Calculated properties

rhombohedral MoLa6O12 in R-3, #148, Mo_i center | r2SCAN with HSE06 band edges (remark: further charges may be stable) | transition level above valence band (+3/+2) 2.66 eV | transition level below conduction band (+3/+2) 1.06 eV
wurtzite gallium nitride, F_N–Sn_Ga pair | HSE06 | transition level above valence band (+3/+1) 1.24 eV | transition level below conduction band (+3/+1) 1.95 eV
2H-aluminum nitride, Li_Al–v_N pair | r²SCAN | transition level above valence band (+2/+1) -0.10 eV | transition level above valence band (+1/0) 1.28 eV | transition level above valence band (0/-1) 1.55 eV | transition level above valence band (-1/-2) 4.84 eV
γ-Ge3N4 in Fd-3m, P on N's site | HSE06 (remark: further charges may be stable) | transition level above valence band (+4/0) 1.22 eV | transition level below conduction band (+4/0) 2.22 eV
trigonal InSiO3 in P-31m, #162, C_O center | r2SCAN with HSE06 band edges | transition level above valence band (+4/+2) 1.45 eV | transition level below conduction band (+4/+2) 2.90 eV | transition level above valence band (+2/0) 1.96 eV | transition level below conduction band (+2/0) 2.39 eV | transition level above valence band (0/-1) 2.09 eV | transition level below conduction band (0/-1) 2.26 eV
monoclinic Pd5Sr6O15 in C2, #5, H_i center | r2SCAN with HSE06 band edges | transition level above valence band (+1/0) 1.71 eV | transition level below conduction band (+1/0) 0.84 eV | transition level above valence band (0/-1) 2.33 eV | transition level below conduction band (0/-1) 0.22 eV
orthorhombic Mg2BO3F in Pnma, #62, v_O center, site 4c at 0.03 0.25 0.86 | DD-RSH-CAM (remark: further charges may be stable) | transition level above valence band (+2/+1) 4.79 eV | transition level below conduction band (+2/+1) 4.48 eV | transition level above valence band (+1/0) 5.31 eV | transition level below conduction band (+1/0) 3.96 eV | transition level above valence band (0/-2) 8.25 eV | transition level below conduction band (0/-2) 1.03 eV
β-gallium oxide in C2/m, #12, In_Ga–Li_Ga pair | PBE0 (remark: the host may rearrange around In_Ga–Li_Ga(+2); the host may rearrange around In_Ga–Li_Ga(+1)) | transition level above valence band (+2/+1) 1.00 eV
zinc-blende InP in F-43m, O on P's site next to a vacancy of P | HSE06 (remark: the host may rearrange around O_P–v_P(+2); at or just beyond a band edge in HSE06) | transition level above valence band (+4/+2) -0.09 eV | transition level below conduction band (+4/+2) 1.44 eV
triclinic Hf2ON2 in P1, #1, Nb_Hf center, site 1a at 0.0 0.51 0.5 | HSE06 (remark: further charges may be stable) | transition level above valence band (+1/0) 2.69 eV | transition level below conduction band (+1/0) 0.47 eV | transition level above valence band (0/-2) 3.09 eV | transition level below conduction band (0/-2) 0.08 eV
tetragonal BeCd4S5 in I-4, #82, Cd_i center | HSE06 (remark: further charges may be stable) | transition level above valence band (+2/+1) 2.18 eV | transition level below conduction band (+2/+1) 0.41 eV | transition level above valence band (+1/0) 2.35 eV | transition level below conduction band (+1/0) 0.24 eV
orthorhombic scandium niobate (ScNbO4) in Pnc2, #30, Nb_Sc center | DD-RSH-CAM (remark: further charges may be stable) | transition level above valence band (+2/+1) 4.14 eV | transition level below conduction band (+2/+1) 1.76 eV
monoclinic NaCaSiO4H in P21, #4, Li_Ca center | HSE06 (remark: further charges may be stable) | transition level above valence band (0/-1) 1.01 eV | transition level below conduction band (0/-1) 5.29 eV
orthorhombic CdHgS2 in Pmn21, #31, v_S center, site 2a at 0 0.08 0.62 | r2SCAN+rVV10 with HSE06 band edges (remark: further charges may be stable) | transition level above valence band (+2/0) 0.64 eV | transition level below conduction band (+2/0) 0.60 eV
tetragonal Cd2GeSiAs4 in I-4, #82, In_Cd center, site 2a at 0 0 0 | r2SCAN+rVV10 with HSE06 band edges | transition level above valence band (+1/0) 1.00 eV | transition level below conduction band (+1/0) 0.01 eV
triclinic sodium metaphosphate (NaPO3) in P-1, #2, O_i center | r2SCAN with HSE06 band edges | transition level above valence band (+1/0) 1.39 eV | transition level below conduction band (+1/0) 5.81 eV | transition level above valence band (0/-1) 2.89 eV | transition level below conduction band (0/-1) 4.31 eV | transition level above valence band (-1/-2) 3.30 eV | transition level below conduction band (-1/-2) 3.90 eV
Na2Ca3Si6O16 in P-1, Na on Ca's site, site 2i at 0.47 0.62 0.62 | r2SCAN with HSE06 band edges (remark: further charges may be stable) | transition level above valence band (0/-1) 1.81 eV | transition level below conduction band (0/-1) 4.28 eV
Mg3Si6P8 in P4332, Si vacancy | HSE06 (remark: further charges may be stable) | transition level above valence band (+2/+1) 0.35 eV | transition level below conduction band (+2/+1) 2.34 eV | transition level above valence band (+1/0) 0.76 eV | transition level below conduction band (+1/0) 1.93 eV | transition level above valence band (0/-2) 2.09 eV | transition level below conduction band (0/-2) 0.60 eV
monoclinic SrZn2As2O8 in P21/c, #14, v_O center, site 4e at 0.06 0.63 0.62 | DD-RSH-CAM (remark: further charges may be stable) | transition level above valence band (+2/0) 3.74 eV | transition level below conduction band (+2/0) 3.96 eV
Na2Ta4O11 in R-3c, Mg on Na's site | HSE06 (remark: further charges may be stable) | transition level above valence band (+1/0) 5.01 eV | transition level below conduction band (+1/0) 0.00 eV
tetragonal NbGaSr2O6 in I4/m, #87, Ti_Nb center | r2SCAN with HSE06 band edges | transition level above valence band (0/-1) 0.89 eV | transition level below conduction band (0/-1) 4.06 eV
monoclinic CdC4N2H4Cl2 in C2/m, #12, v_Cd center | r2SCAN+rVV10 with HSE06 band edges (remark: further charges may be stable) | transition level above valence band (+2/+1) 0.37 eV | transition level below conduction band (+2/+1) 3.48 eV | transition level above valence band (+1/0) 1.05 eV | transition level below conduction band (+1/0) 2.79 eV | transition level above valence band (0/-1) 1.31 eV | transition level below conduction band (0/-1) 2.54 eV
TaRuAs in F-43m, S on As's site | HSE06 | transition level above valence band (+1/0) 1.33 eV | transition level below conduction band (+1/0) 0.00 eV
monoclinic Sr3B6O11F2 in P21, #4, F_O center, site 2a at 0.31 0.02 0.69 | DD-RSH-CAM | transition level above valence band (+1/-1) 7.13 eV | transition level below conduction band (+1/-1) 2.69 eV